Calculated properties

According to r²SCAN+U, K2NiMo2O8 (Cmce) has a net magnetic moment of 0.00 μB per formula unit.
At the r²SCAN level, Mn3GeC (Cmcm) shows a magnetic moment of 0.00 μB per formula unit.
According to r²SCAN+U, K2Fe7O10 (P1) has a magnetic moment of 4.00 μB per formula unit.
At the r²SCAN+U level, CoFeVO5 (C2/m) shows a magnetic moment of 0.00 μB per formula unit.
At the r²SCAN level, VNi6Si (P4/mmm) shows a total spin moment per formula unit of 0.42 μB.
According to r²SCAN, SnB4S7 (Pmn21) has a total magnetic moment of 0.00 μB per formula unit.
At the PBEsol level, YMnRuGe2 (I-4m2) shows a total spin moment per formula unit of 2.70 μB.
According to r²SCAN, CaAg2ZnF8 (P-1) has a magnetic moment per formula unit of 0.00 μB.